Simulation summary

compound	space group	experiment	functional	incompressibility [GPa]
cubic ZrAgIn	F-43m	-	GAM	73
rhombohedral Ba$_{3}$Pt$_{2}$O$_{9}$	R-3c	-	r²SCAN	85
rhombohedral Ta$_{5}$W$_{2}$Fe$_{6}$	R-3m	-	r²SCAN	213
cubic SrCo$_{4}$As$_{12}$	Im-3	-	r²SCAN	114
orthorhombic Ca$_{3}$MgO$_{4}$	Cmmm	-	r²SCAN	125
ScNbAl4	F-43m	-	r²SCAN	122
rhombohedral Ni$_{2}$FeAsO$_{6}$	R3	-	r²SCAN+U	207
cuspidine-type Nd$_{4}$Al$_{2}$O$_{9}$	-	-	r²SCAN	128
monoclinic FeGa$_{7}$(BAs$_{4}$O$_{16}$)(AsO$_{4}$)$_{5}$	C2	-	r²SCAN+U	40
trigonal Ba$_{2}$LaTe$_{3}$	P-3m1	-	r²SCAN+rVV10	41
cubic TaV$_{3}$Mo$_{2}$Os$_{2}$	Pn-3m	-	SevenNet-l3i5 (machine-learned potential)	245
rhombohedral ordered Cs$_{2}$K$_{0.5}$Li$_{0.5}$GaF$_{6}$	R-3m	-	r²SCAN	36
tetragonal MgZrPd$_{6}$	P4/mmm	-	r²SCAN	159
Fe(C4H4N8)(SCN)2·2H2O	P-1	-	r²SCAN+rVV10	28
trigonal ordered Ba$_{0.5}$Ca$_{0.5}$ZnSn	P-3m1	-	PET-OMat-S (machine-learned potential)	36
RbV2Br6	C2/m	-	r²SCAN+U+rVV10	19
hexagonal Hf$_{2}$CAs	P6$_{3}$/mmc	-	r²SCAN	181
triclinic Mn$_{13}$Ge$_{2}$	P-1	-	r²SCAN	80
tetragonal Mn$_{6}$Zn$_{2}$CN	P4/mmm	-	r²SCAN	118
tetragonal Y$_{3}$Rh$_{2}$Au	P4/mmm	-	r²SCAN	107
rhombohedral Ti$_{2}$CuAl$_{4}$	R3m	-	EAM (force field)	70
orthorhombic Sr$_{3}$Cr$_{2}$O$_{5}$	Immm	-	r²SCAN	112
tetragonal Rh$_{2}$MgIn	P4/mmm	-	HSE06	148
wurtzite ZnO	P63mc	bulk modulus 142.56 GPa (wurtzite, single crystal, 298 K, adiabatic, Hill average, ultrasonic pulse)	optB88-vdW	136